DFT results

r²SCAN run on Mg7CrS8 (space group I4/mmm) finished: atomic volume = 17 Å3/atom
LDA run on TiMoAl (space group P63/mmc), on the lattice of TiNbAl finished: electronic DOS in a window of about ±0.2 eV centered on the Fermi energy = 0.609 states/eV per atom
r²SCAN run on Ca3Pt4Si2 (space group C2/m) finished: atomic volume = 20 Å3/atom
PET-OMat-S (machine-learned potential) run on CdCuAs (space group I41md) finished: formation enthalpy = 0.1 eV/atom
r²SCAN+rVV10 run on non-crystalline Si-Al-O-N (cation ratio Si:Al = 61:39, N/(N+O) = 0.42) (remark: a learned potential made the glass) finished: 300 K min. thermal conductivity (Cahill-Pohl) = 1.4 W/m·K, high-T Cahill-Watson-Pohl minimum thermal conductivity = 1.9 W/m·K, speed of sound (longitudinal) = 8.33 km s⁻¹, shear-wave velocity V_S = 4.74 km s⁻¹
r²SCAN+rVV10 run on amorphous Zr36Ti27Hf22Y15 oxide (remark: a learned potential made the glass) finished: dens. = 5.89 g/cm3
r²SCAN run on Zn2SnSiAs4 (space group I-4) finished: lattice parameter along the a axis = 5.732 Å, c-axis lattice parameter = 11.36 Å, mass per unit volume = 5.137 g/cm3, nearest-neighbor distance averaged over all atoms = 2.426 Å
r²SCAN+rVV10 shifted to the HSE06 gap run on ZrWMoO8 (zirconium tungsten molybdate) (space group P3m1) finished: direct optical absorption onset E_onset at 1 μm⁻¹ = 4.87 eV, computed optical absorption onset relative to E_g = 0.11 eV, direct optical absorption onset E_onset at 10 μm⁻¹ = 5.21 eV, direct absorption coefficient at 589 nm = 0.00 per μm, theoretical maximum power conversion efficiency of a 0.5 μm thick solar cell from direct absorption = 0.0 %
r²SCAN run on Zr3SnC (space group Cmcm) finished: principal component of the electric field gradient at the tin site = 16.7 ×10²¹ V/m², asymmetry parameter η of the Sn EFG tensor = 0.52, principal component of the electric field gradient at the carbon site = 0.18 ×10²¹ V/m², asymmetry parameter η of the C EFG tensor = 0.95
r²SCAN0 run on GdPt2 (space group Fd-3m) finished: total magnetic moment per atom = 2.4 μ_B/atom [experimental value: saturation moment per atom 2.26 μB]
r²SCAN run on La2GaGe (space group Amm2) finished: Ge quadrupolar coupling magnitude = 29.6 MHz, highest zero-field quadrupole resonance frequency of the Ge nuclei = 4.74 MHz
r²SCAN run on Al1.5As0.5O3 (space group R-3c), random-alloy phase (remark: The cell didn't keep the structure that is given, since its atoms moved up to 2.2 Å from their sites, so its values are those of a distorted form) finished: formation enthalpy = -2.6 eV/atom
r²SCAN run on Ca2Ga2SiO6(OH)2 (space group I-42m) finished: Fröhlich polaron binding energy E_p (hole) = 843 meV, binding energy E_b of the Frohlich electron polaron = 144 meV
r²SCAN run on La8NiRh2C (space group P2/m) finished: ħω_p (intraband, unscreened) = 1.77 eV, minimum Drude plasma frequency over polarization directions = 1.49 eV, energy of the lowest plasmon mode = 9.96 eV, plasmonic quality factor −ε_1/ε_2 at 633 nm = 0.08, solar absorptivity of the opaque material = 45 %, luminous transmittance T_lum for a 10 nm thin film = 30 %
r²SCAN+rVV10 run on CdSe0.9Te0.1 (space group P63mc), random-alloy phase finished: alloy mixing energy E_mix = 3.9 meV per atom, interaction parameter Ω = 0.087 eV per shared site, mass per unit volume = 5.62 g/cm3, relative volume of mixing ΔV_mix/V_Vegard = -0.1 %
MACE-MPA-0 (machine-learned potential) run on VWRhAg (space group Pmmm) (remark: doubtful: it relaxed to a cell whose proportions differ from the given one's by over 8%) finished: softest optical mode frequency at q = 0 (negative if unstable) = -27.92 cm-1
r²SCAN+rVV10 run on Sr2ScAlSe5 (100) (space group Cmc21), Sr2ScAlSe5-terminated, with Sr2ScAlSe5 beneath finished: occupied surface-state level above the bulk VBM = 0.17 eV, azimuthally averaged tensile surface stress = 0.0 N/m
r²SCAN+rVV10 run on Pmc21 ScAlN2(010) [wurtzite (10-10)] on Cmcm Sr2Ta2O7(010), fit 2 finished: W_sep = 1.36 J m⁻², shortest film–substrate distance = 2.21 Å, interface dipole (ID) = 0.463 eV
HSE06 run on Cu3P2Se8 (space group P-3m1) finished: largest unsigned sphere-projected magnetic moment among copper sites = 0.39 μB, largest unsigned sphere-projected magnetic moment among selenium sites = 0.15 μB
r²SCAN with HSE06 band edges run on Mg2GeS4 (space group Pnma), S vacancy, site 8d at 0.17 0.52 0.25 (remark: further charges may be stable) finished: number of unpaired spins in charge state +2 = 0.00, number of unpaired spins in charge state +1 = 1, number of unpaired spins in charge state 0 = 0.00
HISS+SOC run on VNi (space group P4/mmm) (remark: without LO-TO splitting) finished: maximum zone-center phonon frequency (no LO-TO splitting) = 311 cm-1
r²SCAN run on WF4 (tungsten tetrafluoride) (space group I4/mmm) finished: electronic DOS in a window of about ±0.2 eV centered on the Fermi energy = 0.858 states/eV per atom
r²SCAN run on Ce5Ga2Ge (space group I4/mcm) finished: average atomic basin volume of cerium from Bader analysis = 24.8 Å^3, average atomic basin volume of gallium from Bader analysis = 27.6 Å^3, average atomic basin volume of germanium from Bader analysis = 29.6 Å^3
r²SCAN run on Mg2PdCuGa4 (space group Amm2) finished: formation enthalpy = -0.3 eV/atom